DFT results

Crystal  Symmetry  Method  Result
monoclinic Ni8Ga2Si  No. 12  r2SCAN meta-GGA  ε″ (interband, 3 eV) 8.2; ε″ (interband, 5 eV) 8.5
orthorhombic CaGa2Ge  No. 62  r2SCAN meta-GGA  ε″ (interband, 3 eV) 19; ε″ (interband, 5 eV) 6.3
rhombohedral Sc4Pd2AuGa  No. 166  r2SCAN meta-GGA  ε″ (interband, 0.5 eV) 86; ε″ (interband, 0.75 eV) 36; ε″ (interband, 1 eV) 16; ε″ (interband, 1.25 eV) 9.7; ε″ (interband, 1.5 eV) 7.5; ε″ (interband, 2 eV) 7.7
Ca2MgAu3Zn4  P-4m2  r2SCAN meta-GGA  ε″ (interband, 3 eV) 5.2; ε″ (interband, 5 eV) 5.0
Ba2Pt3CuSi4  P-4m2  r2SCAN meta-GGA  ε″ (interband, 0.5 eV) 60; ε″ (interband, 0.75 eV) 48; ε″ (interband, 1 eV) 30; ε″ (interband, 1.25 eV) 19; ε″ (interband, 1.5 eV) 19; ε″ (interband, 2 eV) 12
orthorhombic BaPd2Si2  No. 63  r2SCAN meta-GGA  ε″ (interband, 0.5 eV) 21; ε″ (interband, 0.75 eV) 16; ε″ (interband, 1 eV) 12; ε″ (interband, 1.25 eV) 11; ε″ (interband, 1.5 eV) 21; ε″ (interband, 2 eV) 17
orthorhombic ScHf5Fe6  No. 71  r2SCAN meta-GGA  ε″ (interband, 3 eV) 24; ε″ (interband, 5 eV) 12
orthorhombic Rh3PtSi2  No. 26  r2SCAN meta-GGA  ε″ (interband, 0.5 eV) 71; ε″ (interband, 0.75 eV) 51; ε″ (interband, 1 eV) 39; ε″ (interband, 1.25 eV) 39; ε″ (interband, 1.5 eV) 25; ε″ (interband, 2 eV) 20
tetragonal GdC2  No. 139  r2SCAN meta-GGA  ε″ (interband, 3 eV) 0.96; ε″ (interband, 5 eV) 2.5
orthorhombic Y2RhIrSi4  No. 38  r2SCAN meta-GGA  ε″ (interband, 0.5 eV) 46; ε″ (interband, 0.75 eV) 34; ε″ (interband, 1 eV) 25; ε″ (interband, 1.25 eV) 18; ε″ (interband, 1.5 eV) 15; ε″ (interband, 2 eV) 13
cubic MgZrCuAg  No. 216  r2SCAN meta-GGA  ε″ (interband, 0.5 eV) 49; ε″ (interband, 0.75 eV) 40; ε″ (interband, 1 eV) 31; ε″ (interband, 1.25 eV) 25; ε″ (interband, 1.5 eV) 18; ε″ (interband, 2 eV) 14
Y2Rh2Ge  C2/c  r2SCAN meta-GGA  ε″ (interband, 0.5 eV) 50; ε″ (interband, 0.75 eV) 44; ε″ (interband, 1 eV) 37; ε″ (interband, 1.25 eV) 26; ε″ (interband, 1.5 eV) 23; ε″ (interband, 2 eV) 16
tetragonal Ba4Se3Br  No. 139  r²SCAN+rVV10  ε″ (interband, 3 eV) 0.10; ε″ (interband, 5 eV) 3.4
tetragonal Rh2AgZn9  No. 123  r2SCAN meta-GGA  ε″ (interband, 3 eV) 11; ε″ (interband, 5 eV) 6.9
rhombohedral BaPdGe2  No. 166  r2SCAN meta-GGA  ε″ (interband, 0.5 eV) 17; ε″ (interband, 0.75 eV) 18; ε″ (interband, 1 eV) 23; ε″ (interband, 1.25 eV) 19; ε″ (interband, 1.5 eV) 17; ε″ (interband, 2 eV) 12
orthorhombic Ca2PdAu3  No. 25  r2SCAN meta-GGA  ε″ (interband, 3 eV) 11; ε″ (interband, 5 eV) 5.0